DFT results

Within r2SCAN, the Ba-Pt-Sn compound BaPt2Sn [Pnma] is found to have a L* of 77, a color coordinate a* of 1, a color parameter b* of 3 and a CIELAB chroma C* of 3.
In2GaTeSe2 [P3m1] was studied in r2SCAN+D3(BJ), where its direction-averaged hole mass m_h (harmonic mean) equals 0.276 m_e.
Within r2SCAN+rVV10 and r2SCAN, Ba5Bi3F [I4/mcm] is found to have an electron Fröhlich coupling constant of 1.10, a conduction-band polaron binding energy of 15 meV, a polaron-renormalized electron effective mass of 0.39 m_e, a Fröhlich electron-phonon coupling parameter for holes of 1.26, a binding energy of the hole polaron of 17 meV and a m* (hole polaron) of 0.59 m_e.
Pb3SnSeTe2S [Pmm2] was studied in PBEsol, where its mean atomic volume equals 30 Å^3/atom.